Simulation summary

Ge2SiSn [R3m] was studied in PBE, where its unit cell volume (hexagonal axes) equals 312.0 Å³ and its number of formula units Z equals 3.

AuCGeMo2 [P3m1] was studied in PBE, where its cell volume (5 atoms) equals 73.25 Å³.

CdMg2O6W [Imm2] was studied in r²SCAN, where its conventional cell volume (20 atoms) equals 298.0 Å³ and its volume per atom equals 14.90 Å³.

Within r²SCAN+rVV10, Tl2BiSbTe4 [P2/m] is found to have a volume of the unit cell (Z = 1) of 272.1 Å³ and a volume per atom of 34.01 Å³.

AlGaO3 [Cm] was studied in PBE, where its unit-cell volume equals 206.1 Å³ and its number of formula units Z equals 4.

Cu2MgO4 [I4_1/amd] was studied in r²SCAN, where its unit-cell volume equals 314.7 Å³ and its number of formula units Z equals 4.

tungsten dinitride [R-3m] was studied in r²SCAN+SOC, where its unit cell volume (hexagonal axes, Z = 3) equals 87.91 Å³ and its volume per atom equals 9.768 Å³.

Within LDA, BInN2 [P-6m2] is found to have a unit-cell volume of 54.88 Å³ and a number of atoms in the cell of 4.

Within r²SCAN, AuZr6N4 [I4/mmm] is found to have a unit-cell volume of 319.7 Å³ and a number of formula units Z of 2.

Au3Mg [P6_3/mmc] was studied in r²SCAN, where its conventional cell volume (Z = 2) equals 138.4 Å³.

Cu3Li [I4/mmm] was studied in MACE-MPA-0 (machine-learned potential), where its cell volume (8 atoms) equals 97.82 Å³.

Se3Sn2Sr [Immm] was studied in r²SCAN, where its unit cell volume equals 345.1 Å³ and its number of formula units Z equals 2.

Rh2Ru [P-3m1] was studied in r²SCAN, where its unit cell volume equals 40.96 Å³ and its number of formula units Z equals 1.

AuBaGaSr [R3m] was studied in LDA, where its unit cell volume (hexagonal axes, 12 atoms) equals 416.8 Å³ and its volume per atom equals 34.73 Å³.

Within HSEsol, RbK2Na6Sb3 [P-3m1] is found to have a unit cell volume (12 atoms) of 343.3 Å³.

GeO6Si2 [C2] was studied in PET-OMat-S (machine-learned potential), where its unit cell volume (18 atoms) equals 245.5 Å³ and its volume per atom equals 13.64 Å³.

IrNiRhW [I-4m2] was studied in r²SCAN, where its volume of the conventional unit cell (8 atoms) equals 108.3 Å³.

PdPt6Sn4 [P3m1] was studied in PET-OMat-S (machine-learned potential), where its unit cell volume equals 202.1 Å³ and its number of formula units Z equals 1.

Within r²SCAN, ScNiAl6 [R-3m] is found to have a cell volume (hexagonal axes, 24 atoms) of 437.5 Å³.

Within r²SCAN, DyS [Fm-3m] is found to have a cell volume (8 atoms) of 166.6 Å³.

Within r²SCAN, Ba3RhZn3 [Cmcm] is found to have a cell volume V of 912.5 Å³ and a number of atoms in the cell of 28.

Within r²SCAN, IrReTi2 [P4/mmm] is found to have a unit-cell volume (4 atoms) of 59.48 Å³.

Within PBEsol, Zn3N2O8 [P21/c] is found to have a cell volume (Z = 2) of 256.1 Å³.

Within BEEF-vdW, Pd8SnGe [C2/m] is found to have a unit cell volume of 351.8 Å³ and a number of atoms in the cell of 20.

Au8Al [I4/mmm] was studied in r²SCAN, where its conventional cell volume equals 309.6 Å³ and its number of atoms in the cell equals 18.

CSi2Sn [Pmn2_1] was studied in PBE, where its unit cell volume equals 145.5 Å³, its number of formula units Z equals 2 and its volume per atom equals 18.18 Å³.

CuNSr [C2/c] was studied in r²SCAN, where its unit cell volume equals 647.6 Å³ and its number of atoms in the cell equals 36.

Within r²SCAN+rVV10, ZnCl2 [R-3m] is found to have a cell volume V (hexagonal axes) of 188.6 Å³, a number of atoms in the cell of 9 and a volume per atom of 20.95 Å³.

Within r²SCAN+rVV10, CaHfBi2 [R3m] is found to have a cell volume (hexagonal axes) of 357.4 Å³ and a number of formula units Z of 3.

2H-tin disulfide [P-3m1] was studied in LDA, where its cell volume V (3 atoms) equals 65.00 Å³ and its volume per atom equals 21.67 Å³.

N5Nb2Ta3 [Cm] was studied in PBEsol, where its cell volume V equals 212.7 Å³ and its number of formula units Z equals 2.

Within r²SCAN, Al15CdHf15Ni29 [I-4] is found to have a volume of the unit cell (Z = 2) of 1675 Å³ and a volume per atom of 13.96 Å³.